First-principles data

- CoNi2AgN (space group P4/mmm): DFT (r2SCAN) wavelength of the reflectance dip 500 nm, R at the reflectance dip 38 %
- orthorhombic Ir2Ru3Ca2B4 (space group #69): DFT (r2SCAN) wavelength of the reflectance dip 530 nm, R at the reflectance dip 36 %
- rhombohedral ZnNi2Sr (space group #160): DFT (r2SCAN) wavelength of the reflectance dip 610 nm, R at the reflectance dip 48 %
- monoclinic ordered Mg0.75Zn0.25Ga (space group #12): DFT (r2SCAN) wavelength of the reflectance dip 690 nm, R at the reflectance dip 72 %
- Sc4OsHg3 (space group P4/mmm): DFT (r2SCAN) wavelength of the reflectance dip 410 nm, R at the reflectance dip 42 %
- orthorhombic GaNi3V2 (space group #65): DFT (r2SCAN) wavelength of the reflectance dip 630 nm, R at the reflectance dip 54 %
- tetragonal Ir2RuZr (space group #123): DFT (r2SCAN) wavelength of the reflectance dip 480 nm, R at the reflectance dip 49 %
- orthorhombic AgBa2Te (space group #63): r2SCAN+rVV10 wavelength of the reflectance dip 530 nm, R at the reflectance dip 16 %
- tetragonal Pt2Zr (space group #139): DFT (r2SCAN) wavelength of the reflectance dip 610 nm, R at the reflectance dip 42 %
- rhombohedral CuPdBaSi (space group #160): DFT (r2SCAN) wavelength of the reflectance dip 390 nm, R at the reflectance dip 24 %
- monoclinic La6P3SeS2 (space group #12): r2SCAN+rVV10 wavelength of the reflectance dip 750 nm, R at the reflectance dip 2 %
- orthorhombic Al5Cu5Sc2 (space group #47): DFT (r2SCAN) wavelength of the reflectance dip 510 nm, R at the reflectance dip 50 %
- hexagonal SnRh2Mg4Ge (space group #187): DFT (r2SCAN) wavelength of the reflectance dip 390 nm, R at the reflectance dip 35 %
- orthorhombic AlGa2Ag3 (space group #59): DFT (r2SCAN) wavelength of the reflectance dip 570 nm, R at the reflectance dip 73 %
- tetragonal AlAuCu2S4 (space group #121): DFT (r2SCAN) wavelength of the reflectance dip 580 nm, R at the reflectance dip 2 %
- orthorhombic ZnRhSm (space group #62): DFT (r2SCAN) wavelength of the reflectance dip 630 nm, R at the reflectance dip 55 %
- orthorhombic Pt3BiO6 (space group #65): DFT (r2SCAN) wavelength of the reflectance dip 510 nm, R at the reflectance dip 28 %
- tetragonal SnPt6Y (space group #123): DFT (r2SCAN) wavelength of the reflectance dip 550 nm, R at the reflectance dip 55 %
- trigonal CuTe (space group #164): r2SCAN+rVV10 wavelength of the reflectance dip 420 nm, R at the reflectance dip 15 %
- orthorhombic SnLa2Si2 (space group #65): DFT (r2SCAN) wavelength of the reflectance dip 460 nm, R at the reflectance dip 45 %
- orthorhombic PdSc2S (space group #63): DFT (r2SCAN) wavelength of the reflectance dip 520 nm, R at the reflectance dip 31 %
- ErPdIn (space group P-62m): DFT (r2SCAN) wavelength of the reflectance dip 560 nm, R at the reflectance dip 46 %
- orthorhombic MgYSi3 (space group #63): DFT (r2SCAN) wavelength of the reflectance dip 460 nm, R at the reflectance dip 48 %
- orthorhombic Ca2BaSi6 (space group #71): DFT (r2SCAN) wavelength of the reflectance dip 460 nm, R at the reflectance dip 39 %
- tetragonal SnRhTi2 (space group #123): DFT (r2SCAN) wavelength of the reflectance dip 440 nm, R at the reflectance dip 43 %
- LuNi2Al3 (space group P6/mmm): DFT (r2SCAN) wavelength of the reflectance dip 440 nm, R at the reflectance dip 41 %
- LaMg9Ag2 (space group I41/amd): DFT (r2SCAN) wavelength of the reflectance dip 460 nm, R at the reflectance dip 63 %
- cubic BiAuSb (space group #198): r2SCAN+rVV10 wavelength of the reflectance dip 490 nm, R at the reflectance dip 64 %
- Eu3Ni4Ga4 (space group I-43m): DFT (r2SCAN) wavelength of the reflectance dip 670 nm, R at the reflectance dip 45 %
- rhombohedral SbSe2 (space group #166): r2SCAN+rVV10 wavelength of the reflectance dip 610 nm, R at the reflectance dip 29 %
- orthorhombic GaZn2Sr (space group #38): DFT (r2SCAN) wavelength of the reflectance dip 550 nm, R at the reflectance dip 54 %
- orthorhombic Sc4CaSb5 (space group #71): r2SCAN+rVV10 wavelength of the reflectance dip 700 nm, R at the reflectance dip 39 %